With r2SCAN with HSE06 band edges, we obtain for O on S's site in tetragonal SiS2 (space group I-42d) a trap level Et − Ev (1+/0) of 0.20 eV and a trap depth Ec − Et (1+/0) of 4.00 eV.

With HSE06, we obtain for N_Se in orthorhombic rubidium copper tantalum selenide Rb2CuTaSe4 (space group Fddd) (remark: further charges may be stable) a trap level Et − Ev (0/1−) of 0.92 eV and a trap depth Ec − Et (0/1−) of 1.99 eV.

With r2SCAN+rVV10 with HSE06 band edges, we obtain for V_As in monoclinic AsP (space group C2/m) a trap level Et − Ev (0/1−) of 0.07 eV and a trap depth Ec − Et (0/1−) of 0.20 eV.

With HSE06, we obtain for As_Al in non-crystalline Zr18.18Al18.18O63.64 (at.%) (mean value for the sites sampled) (remark: this method failed its lab check; a learned potential made the glass) a trap level Et − Ev (2+/1+) of 3.08 eV, a trap depth Ec − Et (2+/1+) of 2.19 eV, a trap level Et − Ev (1+/0) of 1.75 eV, a trap depth Ec − Et (1+/0) of 3.52 eV, a trap level Et − Ev (0/1−) of 4.60 eV and a trap depth Ec − Et (0/1−) of 0.67 eV.